Calculated properties

## Mn(BH4)2 (space group I41/acd)
DFT (r2SCAN) results
Neel temperature: 99 K
mean field temperature: 147 K
Curie Weiss temperature: -158 K
magnon bandwidth: 16 meV
fastest magnon speed: 7.4 km/s

## Pb2RuCaO6 (space group #148), ordered R-3 structure with 50% unlike-atom pairs
PBEsol+DMFT results
largest lasting moment of a d shell in the paramagnet: 2.011 μB
largest instantaneous moment of a d shell: 2.438 μB